[r2SCAN+rVV10] CsC6HO4Cl2·2H2O (space group P21/c): m_e* along b = 1.2 m0
[r2SCAN+rVV10] Cs3TcN3 (space group C2/m): effective mass of electrons at an angle of 11° to [101] = 0.59 m0, m_e* along b = 0.92 m0, effective mass of electrons at an angle of 3° to [10−1] = 1.3 m0
[r²SCAN] La3TaO7 (space group Cmmm): effective electron mass in the c direction = 0.45 m0, m_e* along b = 3.0 m0, m_e* along a = 4.3 m0
[r2SCAN+rVV10] C12H24CdN10O10 (space group P-1): m_e* at 5° from the (100) plane normal = 7.1 m0, effective electron mass along a direction 3° from [010] = 26 m0
[r2SCAN+rVV10] Ra(NH3)2(BH4)2 (space group Pnc2): m_e* along a = 0.55 m0, m_e* along b = 0.56 m0, effective electron mass in the c direction = 0.71 m0
[r2SCAN+rVV10] Na6AtBr5 (space group C2/m): electron effective mass at 8° from the normal to the ab plane = 0.30 m0, conduction-band effective mass normal to that direction = 0.31 m0
[r²SCAN] Cs3Cu5O4 (space group P21/c): m_e* along b = 0.87 m0, effective mass of electrons at an angle of 7° to [101] = 1.7 m0, effective mass of electrons at an angle of 14° to [10−1] = 2.6 m0
[r2SCAN+rVV10] Ba6Te3SeS2 (space group C2/m): electron effective mass at 4° from the normal to the ab plane = 0.43 m0, conduction-band effective mass normal to that direction = 0.41 m0
[r²SCAN] Eu2SiO4 (space group P21/c): effective mass of electrons at an angle of 24° to [101] = 0.44 m0, effective mass of electrons at an angle of 15° to [10−1] = 0.50 m0, m_e* along b = 0.54 m0
[r2SCAN+rVV10] Fr3NaCl4 (space group Amm2): m_e* along a = 0.39 m0, m_e* along b = 0.41 m0, effective electron mass in the c direction = 0.41 m0
[r²SCAN] Zr2Pt2AlSb (space group I-42d): ab-plane effective electron mass = 1.0 m0, effective electron mass in the c direction = 1.0 m0
[r2SCAN+rVV10] Rb2CdAsH (space group P21/m): m_e* along b = 0.22 m0, electron effective mass m* parallel to the reciprocal axis a* = 0.49 m0, effective electron mass in the c direction = 0.58 m0
[r2SCAN+rVV10] FeAlH3 (space group Cmcm): effective electron mass in the c direction = 0.50 m0, m_e* along a = 0.61 m0, m_e* along b = 18 m0
[r²SCAN] CsSbTeO6 (space group Imma): m_e* along a = 0.28 m0, effective electron mass in the c direction = 0.30 m0, m_e* along b = 0.30 m0
[r2SCAN+rVV10] ZrSeS (space group P21/m): m_e* at 9° from the (100) plane normal = 0.50 m0, m_e* along b = 0.64 m0, conduction-band effective mass at 9° from the c axis = 2.0 m0
[r2SCAN+rVV10] Cs2AmBr6 (space group P-3m1): ab-plane effective electron mass = 2.3 m0, effective electron mass in the c direction = 18 m0
[r²SCAN] CaVTeO6 (space group P-31c): ab-plane effective electron mass = 3.4 m0
[r²SCAN] Ba8Ti3Nb4O24 (space group P3m1): ab-plane effective electron mass = 1.1 m0
[r2SCAN+rVV10] SnGeO3 (space group R-3): ab-plane effective electron mass = 0.69 m0, effective electron mass in the c direction = 3.9 m0
[r²SCAN] Tl3Cd2F7 (space group I4/mmm): ab-plane effective electron mass = 0.59 m0, effective electron mass in the c direction = 3.9 m0
[r2SCAN+rVV10] C12H12Cl3FN4O3S (space group P1): effective mass of electrons at an angle of 8° to [11−1] = 4.3 m0, effective mass of electrons at an angle of 13° to [1−10] = 14 m0, effective mass of electrons at an angle of 13° to [111] = 18 m0
[r2SCAN+rVV10] TmCdInCl6 (space group P-31c): ab-plane effective electron mass = 0.59 m0, effective electron mass in the c direction = 1.2 m0
[r2SCAN+rVV10] ordered Cs1.5Rb0.5Te (space group P-4m2): ab-plane effective electron mass = 0.33 m0, effective electron mass in the c direction = 0.34 m0
[r²SCAN] KMoO3F (space group P21/m): m_e* along b = 1.2 m0, effective electron mass m*_e (∥ [101]) = 22 m0